Calculated properties

* C₁₄H₆BiClN₂O₄ (P1̄, no. 2): r²SCAN+rVV10 shifted to the HSE06 gap direct absorption onset at α = 1 μm⁻¹ 3.32 eV, computed absorption threshold measured from the band-gap energy 0.09 eV, direct absorption onset at α = 10 μm⁻¹ 3.61 eV, direct optical absorption coefficient α at λ = 589 nm 0.00 per μm, photovoltaic efficiency limit of a 0.5 μm film from direct optical transitions 2.0 %